Computed values

PET-OMat-S (machine-learned potential) run on MoAs2 [Cmc21, orthorhombic], (001) in-plane biaxial strain of +2%, no out-of-plane cell relaxation finished: strain-induced change in total energy = 13.38 meV/atom, average in-plane stress (σxx + σyy)/2 (tensile > 0) = 5.885 GPa
r2SCAN run on RbSc5Te4Se4 [Cm], +2.4% biaxial strain in the (001) plane finished: strain-induced change in total energy = 7.447 meV/atom, average in-plane stress (σxx + σyy)/2 (tensile > 0) = 1.717 GPa